PBE0 predicts that Ba2N3P in Cmcm has a PBE0 band gap of 3.32 eV.